First-principles data

Ca5VP4 in Cm, No. 8; r2SCAN; unit cell volume (160 atoms) 3982 Å³; volume per atom 24.89 Å³
ScNi2RuB in P4/mmm; r2SCAN; unit cell volume 61.10 Å³; number of formula units Z 1
La2Ni4AlSi3 in P4mm, No. 99; r2SCAN; unit cell volume 167.1 Å³; number of atoms in the cell 10; volume per atom 16.71 Å³
HfO in P-62m; SevenNet-0 (machine-learned potential); unit cell volume (6 atoms) 74.45 Å³
Zr3CN2 in P21/m, No. 11; PBEsol; unit cell volume 145.7 Å³; number of atoms in the cell 12
LaTeVO6 in Cc, No. 9; PBE+U; unit cell volume (Z = 4) 504.0 Å³
Y3S2 in R-3m, No. 166; r2SCAN; unit cell volume (hexagonal axes, 15 atoms) 361.9 Å³
WPt5 in P-62m, No. 189; r²SCAN-L; unit cell volume 93.69 Å³; number of atoms in the cell 6; volume per atom 15.61 Å³
KCd2Bi2 in I4/mmm, No. 139; r²SCAN+rVV10; unit cell volume 316.5 Å³; number of formula units Z 2; volume per atom 31.65 Å³
BaCuAs2 in Cmcm; PET-MAD-S 1.6 (machine-learned potential); unit cell volume (Z = 4) 363.1 Å³
L12 CrPt3 in Pm-3m; PBE; unit cell volume 59.96 Å³; number of atoms in the cell 4; volume per atom 14.99 Å³
GaTeCl in Pnnm, No. 58; r²SCAN+D4; unit cell volume (Z = 4) 348.5 Å³
tetratitanium heptoxide in P-1, No. 2; SCAN; unit cell volume 231.0 Å³; number of atoms in the cell 22
AlB3N3P in P3m1, No. 156; GFN1-xTB (tight binding); unit cell volume 69.07 Å³; number of atoms in the cell 8
rubidium aluminate in Fd-3m, No. 227; PBEsol; unit cell volume 526.6 Å³; number of formula units Z 8
Sc3Ni2Zn in P4/mmm; HISS; unit cell volume (6 atoms) 99.67 Å³
HfZr2VO8 in Pmm2, No. 25; PBE; unit cell volume (12 atoms) 131.7 Å³
K2TaNbO6 in Fm-3m, No. 225; PBEsol; unit cell volume 507.8 Å³; number of formula units Z 4
CsAuF2 in R-3m, No. 166; revPBE; unit cell volume (hexagonal axes, Z = 3) 256.1 Å³; volume per atom 21.35 Å³
CaMg2Al20 in Cmcm, No. 63; r2SCAN; unit cell volume 1637 Å³; number of atoms in the cell 92
Li2Mn2(SO4)3 in Fmm2, No. 42; r2SCAN; unit cell volume (76 atoms) 867.2 Å³
body-centered cubic titanium; MEAM (force field); unit cell volume 35.29 Å³; number of atoms in the cell 2
Ba4BiSb in I4mm, No. 107; LDA; unit cell volume 492.3 Å³; number of formula units Z 2; volume per atom 41.03 Å³
rutile niobium dioxide; SevenNet-0 (machine-learned potential); unit cell volume 73.30 Å³; number of atoms in the cell 6
Ga5N2As2Sb in R3m, No. 160; PET-OMAD-S (machine-learned potential); unit cell volume (hexagonal axes, 30 atoms) 561.5 Å³
Na3InI5Cl in P1, No. 1; PBEsol; unit cell volume (Z = 1) 350.4 Å³
cyanospinel potassium tetracyanocadmate; optB88-vdW; unit cell volume 2091 Å³; number of formula units Z 8
Mo3Zn2N in P4132; r2SCAN; unit cell volume 310.3 Å³; number of formula units Z 4
bismuth germanate in I4/mmm, No. 139; r²SCAN+D3(BJ); unit cell volume 449.7 Å³; number of formula units Z 2
PNO in I212121; r2SCAN; unit cell volume 149.1 Å³; number of formula units Z 4
niobium diselenide in R-3m, No. 166; r²SCAN+rVV10; unit cell volume (hexagonal axes, Z = 3) 203.6 Å³
PaOsSi3 in I4mm; r2SCAN; unit cell volume (Z = 2) 170.8 Å³